DFT results

HSE06 gives CuFeSb2Te2 in Pmc21, orthorhombic (remark: not the ground state) a net moment per formula unit of 3.0 μB.

HSE06 gives CuNaO2 in Fd-3m, cubic a net moment per formula unit of 2.0 μB.

r2SCAN+rVV10 gives inverse trirutile WV2O6 a net moment per formula unit of 0.00 μB.

r²SCAN predicts that V11Ge8 in Pnma, orthorhombic (remark: the magnetic order is undecided) has a net moment per formula unit of 0.00 μB.

r²SCAN predicts that Pd2PtSn3 in Cmcm has a net moment per formula unit of 0.00 μB.

r²SCAN gives Hf5N4 in I4/m, tetragonal a net moment per formula unit of 0.00 μB.

r²SCAN gives Ga8Cu9Sr2 in R-3m, rhombohedral a net moment per formula unit of 0.00 μB.

r²SCAN predicts that SrZn2MoN4 in P3121 has a net moment per formula unit of 0.00 μB.

r2SCAN+rVV10 gives L10 PdZn in P4/mmm a net moment per formula unit of 0.00 μB.

r²SCAN predicts that Na3VS4 in I-43m has a net moment per formula unit of 0.00 μB.

PBEsol gives SnMn2 in I4/mmm, tetragonal (remark: another spin order may be lower) a net moment per formula unit of 4.11 μB.

r²SCAN gives Al3Be2PdTh3 in P-62m, hexagonal a net moment per formula unit of 0.00 μB.

PBE predicts that Co2SbAs3 in P-1, triclinic has a net moment per formula unit of 0.00 μB.

PW91 predicts that CoRh in P-3m1, trigonal (remark: another spin order may be lower) has a net moment per formula unit of 1.75 μB.

r²SCAN predicts that Cu2OsHf3 in P4/mmm, tetragonal has a net moment per formula unit of 0.00 μB.

r²SCAN predicts that Ra3Se2O9 in P63/mmc has a net moment per formula unit of 0.00 μB.